Simulation summary

r2SCAN+U, at 300 K with vibrations predicts that zinc chromite (ZnCr₂O₄) in Fd-3m has a conventional cell volume of 583.5 Å³ and a number of formula units Z of 8.
HSEsol gives RbFeIrAs₂ in I-4m2 (remark: doubtful: it relaxed to a cell whose proportions differ from the given one's by over 8%) a conventional cell volume of 212.9 Å³ and a number of formula units Z of 2.
r2SCAN gives BaMg2As2 in C2/m a conventional cell volume of 269.6 Å³ and a number of atoms in the cell of 10.
PBEsol gives LaAl₃S₆ in R3 a conventional cell volume (hexagonal axes, Z = 3) of 571.4 Å³ and a volume per atom of 19.05 Å³.
HSE06 predicts that Ba₃GaO in Pm-3m has a conventional cell volume (Z = 1) of 161.0 Å³.
r2SCAN predicts that Lu3Co11B4 in P6/mmm has a conventional cell volume of 206.6 Å³ and a number of formula units Z of 1.
RPBE predicts that spinel iron chromium sulfide in Fd-3m has a conventional cell volume of 1011 Å³, a number of atoms in the cell of 56 and a volume per atom of 18.05 Å³.
r2SCAN gives Ca₃As₂O₆ in P2₁/c a conventional cell volume of 678.0 Å³ and a number of formula units Z of 4.